Within r²SCAN+rVV10 shifted to the HSE06 gap, K(O2)4 (space group P1) is found to have a computed offset of the absorption onset above the band gap of 0.02 eV, a lowest photon energy with direct absorption coefficient α_dir ≥ 10 μm⁻¹ of 0.92 eV and a maximum theoretical PV efficiency for a 0.5-micrometer-thick absorber (direct absorption only) of 25.1 %.
Y2Sc4Si3O2 (space group I4/mmm) was studied in r²SCAN, where its resistivity–mean free path product along the worst axis equals 87.7 ×10⁻¹⁶ Ω m² and its spin polarisation of the current equals 16 %.
Hf3Mn4P4 (space group Immm) was studied in r²SCAN, where its main component V_zz of the EFG tensor at Mn equals -0.87 ×10²¹ V/m², its asymmetry parameter η of the Mn EFG tensor equals 0.57, its absolute value of eQV_zz/h at the manganese nucleus equals 6.94 MHz and its highest ν_NQR(Mn) equals 1.97 MHz.
SrZr2N3 (space group Immm) was studied in r²SCAN, where its g(E_F) equals 0.36 per eV per atom.
Within r²SCAN, Ba3Sc2NbO9 (space group P-3m1) is found to have a shortest Nb–O bond length of 2.00 Å, a shortest Sc–O bond length of 2.08 Å and a shortest Ba–O bond length of 2.91 Å.
Within HSE06, CoSbO2Br (space group P21/m) is found to have a computed minimum direct band gap of 3.37 eV and a computed band-gap energy (incl. SOC) of 3.30 eV.
A neutral V_Si center in LaNi4Si (space group Cmmm) (36-atom host supercell, chemical potentials taken from the elemental phases) was studied in HSE06 (remark: doubtful: it includes the strain energy of another functional's geometry), where its formation energy E_f equals 3.29 eV.
Hf3Sc3CoSb2 (space group P-62m) was studied in rSCAN, where its mean density of states in a window of roughly ±0.2 eV centred on E_F equals 1.228 states/eV per atom.